Calculated properties

According to r²SCAN+rVV10, Mg3Sb2 in R-3c has an energy above hull of 52 meV/atom, a cohesive energy of 2.65 eV/atom, a density of 3.87 g/cm³ and a formation energy with spin-orbit coupling of -0.440 eV/atom. Measurements on Mg3Sb2 (P-3m1) find a formation enthalpy of -300.1 kJ/mol. Measurements on Mg3Sb2 (α, P-3m1) find a density of 4.088 g/cm³.